Computed values

With rVV10, we obtain for TlHI2 (space group C2/c) a unit cell volume (16 atoms) of 591.3 Å³.
With PET-OMAD-S (machine-learned potential), we obtain for CuSrTeF (space group P4/nmm, No. 129) a cell volume V of 160.3 Å³ and a number of atoms in the cell of 8.
Calculations on In$_{2}$ZnLaMg (space group I-4m2, No. 119) with r²SCAN+rVV10 yield a unit cell volume (Z = 2) of 243.9 Å³ and a volume per atom of 24.39 Å³.
Calculations on NiCo$_{2}$Fe$_{3}$ (space group P-3m1, No. 164) with PBE yield a unit cell volume (6 atoms) of 69.15 Å³.
With HSE06, we obtain for Pt$_{4}$La$_{4}$SbP$_{3}$ (space group Imm2, No. 44) a cell volume V of 531.1 Å³ and a number of formula units Z of 2.
With r²SCAN+rVV10, we obtain for C$_{17}$H$_{13}$F$_{4}$NOS (space group P-1, No. 2) a conventional cell volume (Z = 2) of 708.2 Å³.
Calculations on LiNaRb$_{4}$B$_{2}$P$_{4}$ (space group Cm, No. 8) with WC yield a unit cell volume of 656.3 Å³ and a number of formula units Z of 2.
With r2SCAN, we obtain for CaSb$_{2}$O$_{4}$ (space group P4$_{2}$/mbc, No. 135) a unit-cell volume (Z = 4) of 524.2 Å³.
With r²SCAN+rVV10, we obtain for TaScO$_{3}$S (space group P2$_{1}$/c, No. 14) a cell volume V (Z = 4) of 289.4 Å³.
Calculations on Hf2Zr3O10 (space group C2/m) with PBE yield a unit cell volume of 331.6 Å³, a number of atoms in the cell of 30 and a volume per atom of 11.05 Å³.
Calculations on Mg$_{2}$BeSSe$_{2}$ (space group Imm2, No. 44) with r2SCAN yield a volume of the conventional unit cell of 261.6 Å³ and a number of atoms in the cell of 12.
With PBE+D3(BJ), we obtain for InAuNI (space group C2, No. 5) a conventional cell volume of 392.3 Å³ and a number of formula units Z of 4.